Calculated properties

| Formula | Space group | System | Theory | Remark | Result |
|---|---|---|---|---|---|
| TiHf2B6 | P6/mmm | on the lattice of ScHf2B6 | r²SCAN | - | electronic DOS in a window of about ±0.2 eV centered on the Fermi energy 0.115 states/eV per atom |
| Ca2CuAl7 | P4mm | - | r²SCAN | - | electronic DOS in a window of about ±0.2 eV centered on the Fermi energy 0.235 states/eV per atom |
| Fe5Al3 | Cmmm | -1.5% uniaxial strain along [001] | r²SCAN | doubtful: it relaxed to a cell whose proportions differ from the given one's by over 8% | electronic DOS in a window of about ±0.2 eV centered on the Fermi energy 0.734 states/eV per atom; electron spin polarization in an energy window around EF -46.56 %; largest atomic spin magnetic moment 2.740 Bohr magnetons; strain energy Es 2.109 meV per atom; uniaxial stress σ (positive in tension) -2.988 GPa |
| V3Cu2 | I4/mmm | - | LDA | - | electronic DOS in a window of about ±0.2 eV centered on the Fermi energy 0.715 states/eV per atom |